Simulation summary

| Crystal | Symmetry | Functional | Result |
|---|---|---|---|
| fluorite-type nickel disilicide | - | RPBE | unit cell volume 165.5 Å³; number of formula units Z 4 |
| HfZrSnTe6 | P3m1, No. 156 | rev-vdW-DF2 | unit cell volume 288.0 Å³; number of atoms in the cell 9 |
| Ge4SiC3 | P3m1, No. 156 | GFN1-xTB (tight binding) | unit cell volume 129.6 Å³; number of atoms in the cell 8 |
| Pd2AgZn | Fm-3m | MACE-MPA-0 (machine-learned potential) | unit cell volume (16 atoms) 250.7 Å³; volume per atom 15.67 Å³ |